Simulation summary

| crystal | symmetry | theory | volume of the conventional unit cell (12 atoms) [Å³] | volume per atom [Å³] |
|---|---|---|---|---|
| NbWO4 | Cmmm | PBE | 139.8 | 11.65 |